r2SCAN+rVV10 predicts that Al1 Na1 Sb4 (Pnma) has a shear modulus of 16 GPa and a Young's modulus of 40 GPa.
DFT (r2SCAN) gives C6 Cd2 N6 Os1 (P-31m) a theoretical least direct gap of 2.96 eV and a theoretical band gap with spin-orbit coupling of 2.76 eV.
DFT (r2SCAN) predicts that Mg4Au2Ga5 (P2/m) has an interband ε2 (3 eV) of 10 and an interband ε2 (5 eV) of 2.9.
r2SCAN+rVV10 predicts that C9H7NO4Zn (C2/c) has a quadrupole coupling size (Zn) of 14.8 MHz and a highest NQR line (Zn) of 4.17 MHz.
r2SCAN with HSE06 band edges predicts that Mg_i in Mg1 O6 Ta2 (P42/mnm) (remark: further charges may be stable) has a unpaired electrons (charge +2) of 0.00 and a unpaired electrons (charge +1) of 1.
r2SCAN+rVV10 gives the Cr(110)/TiO2(101) (rutile type) interface a spacing of 1.34 Å.
DFT (r2SCAN) gives Hf1 O4 Zr1 (P21) (remark: signs depend on the cell's orientation) an electrons' part of the Pockels coefficient (r32) of -0.88 pm/V, an electrons' part of the Pockels coefficient (r22) of 1.44 pm/V, an electrons' part of the Pockels coefficient (r12) of -0.46 pm/V, an electrons' part of the Pockels coefficient (r43) of -0.88 pm/V, an electrons' part of the Pockels coefficient (r61) of -0.48 pm/V and an electrons' part of the Pockels coefficient (r63) of -0.06 pm/V.
HSE06+SOC predicts that electrons in the conduction band of F6 Mg1 Sr1 Zn1 (P-31c) has a Seebeck coefficient at 900 K (doping 1e+18 per cm³) of -559 μV/K, a Seebeck coefficient at 900 K (doping 1e+19 per cm³) of -362 μV/K and a Seebeck coefficient at 900 K (doping 1e+20 per cm³) of -178 μV/K.
r2SCAN+rVV10 predicts that La3YBi5 (P63/mcm) has a bulk modulus of 58 GPa.
DFT (r2SCAN) gives Al2 Au4 Sr1 Zn1 (R-3m) a formation energy of -0.5 eV per atom.
PBEsol+DMFT gives Nb1 O1 Sc3 (Pm-3m) a largest lasting moment of a d shell in the paramagnet of 0.454 μB, a largest instantaneous moment of a d shell of 1.882 μB and a mass enhancement of the quasiparticles of 1.150.
r2SCAN+rVV10 predicts that C10H8N2O (P-1) has a shear modulus of 4.4 GPa, a Young's modulus of 11.7 GPa, a Poisson ratio of 0.33, a density of 1.39 g/cm³, a hydrostatic bulk modulus of 10.9 GPa and a universal anisotropy index of 4.7.
DFT (r2SCAN) predicts that a Hf5 N1 Si3(0001) slab (P63/mcm) (top layer N (out of Hf2N), then Hf3Si3) has a work function of 4.4 eV.
In experiments on Pb1 S1 (Fm-3m), the cohesive energy is 574.2 kJ/mol (298 K) and the formation enthalpy is -100.4 kJ/mol, or -0.5203 eV/atom (298 K). In experiments on Pb1 S1 (galena, Fm-3m), the density is 7.58 g/cm³. r2SCAN+rVV10 gives Pb1 S1 (Pnma) an energy above hull of 14 meV/atom, a cohesive energy of 3.75 eV/atom, a density of 7.58 g/cm³ and a formation energy with spin-orbit coupling of -0.549 eV/atom.
r2SCANh gives Fe4 In2 Na1 O12 Sb1 (Pmma) a formation energy of -1.8 eV per atom.
optB88-vdW predicts that Pt1 S4 Zr1 (P2/m) (under uniaxial strain of -1% in the [001] direction) has a mean electron effective mass of 0.44 electron masses.
DFT (r2SCAN) gives In1 P1 Sr4 (P4/mmm) a resistivity times mean free path along worst axis of 61.4 ×10⁻¹⁶ Ω m² and a spin polarisation of current of 96 %.
r2SCAN+rVV10 shifted to the HSE06 gap predicts that RbKBeI4 (P21/m) has a refractive index at long wavelengths of 1.86, an electronic permittivity of 3.46, a refractive index at 589 nm of 1.91, a birefringence at long wavelengths of 0.007, a birefringence at 589 nm of 0.008 and a Abbe number of 27.
HSE06+SOC predicts that orthorhombic CuS (Cmcm) has a undoped Seebeck coefficient (300 K) of 5 μV/K, a undoped Seebeck coefficient (600 K) of 10 μV/K and a undoped Seebeck coefficient (900 K) of 16 μV/K.
r2SCAN+SOC gives C11H10N2 (P-1) a r2SCAN gap with the coupling of 3.62 eV.
r2SCAN with HSE06 band edges predicts that W_i in Mg3 N4 W1 (Pmn21) (growth conditions giving the lowest defect formation energy) has a formation energy with Fermi level at valence band top (charge 0) of 8.56 eV, a formation energy with Fermi level at valence band top (charge -1) of 12.21 eV, a formation energy with Fermi level at valence band top (charge -2) of 17.16 eV and a formation energy with Fermi level at valence band top (charge -3) of 22.29 eV.
DFT (r2SCAN) gives PbSi2Ge3 (Imm2) (on the lattice of SnSi2Ge3) a mean distance to the nearest neighbour of 2.422 Å and a mean distance from the Pb site to its 4 nearest neighbours of 2.669 Å.
r2SCAN+U gives F12 Fr2 Mo3 Na1 (R-3m) a sizes of spin moments (with spin-orbit coupling, Mo) of 1.69 μB and a net spin moment (with spin-orbit coupling) of 8.99 μB per formula unit.
hybrid DFT (HSE06) predicts that Ag1 O5 Pb1 Pu1 (C2/c) has a theoretical least direct gap of 2.06 eV.
DFT (r2SCAN) predicts that Cr1 Cu1 Ni6 (P4/mmm) has a plasma frequency of 3.80 eV, a rms Fermi velocity of 2.59 ×10⁵ m/s, a resistivity times mean free path of 11.5 ×10⁻¹⁶ Ω m², a lowest plasma frequency of 2.53 eV, a highest plasma frequency of 4.29 eV and a resistivity times mean free path along best axis of 9.30 ×10⁻¹⁶ Ω m².
DFT (r2SCAN) predicts that P2 Zr3 (Pnma) has a plasma frequency of 2.19 eV, a rms Fermi velocity of 2.67 ×10⁵ m/s, a resistivity times mean free path of 30.8 ×10⁻¹⁶ Ω m², a lowest plasma frequency of 1.78 eV, a highest plasma frequency of 2.53 eV and a resistivity times mean free path along best axis of 26.3 ×10⁻¹⁶ Ω m².
DD-RSH-CAM with spin-orbit coupling predicts that Ag2 In2 S5 Zn1 (Cm) has a theoretical band gap of 1.7 eV.
hybrid DFT (HSE06) gives Br5 P1 Rb2 (I4mm) a theoretical band gap of 3.1 eV.
DFT (r2SCAN) gives Ir3 La2 Sb4 Zn1 (P-4m2) an electrons per atom (filled shells, La 5d) of 2.2, a band centre from the Fermi level (filled shells, La 5d) of -2.59 eV, an electrons per atom (filled shells, La 4f) of 0.2, a band centre from the Fermi level (filled shells, La 4f) of -1.60 eV, an electrons per atom (filled shells, Ir 5d) of 8.3 and a band centre from the Fermi level (filled shells, Ir 5d) of -2.83 eV.
DFT (r2SCAN) gives NaBaIrH6 (F-43m) a rms displacement along one axis at 298 K (Na) of 0.187 Å, a rms displacement along one axis at 298 K (Ba) of 0.110 Å, a rms displacement along one axis at 298 K (Ir) of 0.108 Å and a rms displacement along one axis at 298 K (H) of 0.183 Å.
DFT (r2SCAN) predicts that Cd5 O1 Te4 (I-4m2) (under uniaxial strain of -3.6% in the [001] direction) has a mean electron effective mass of 0.09 electron masses.
HSE12s predicts that BaCuO2 (Cmmm) (+1.6% uniaxial strain along [010], other dimensions held) has an energy relative to the unstrained cell of 3.125 meV/atom and a uniaxial stress, positive in tension of 4.088 GPa.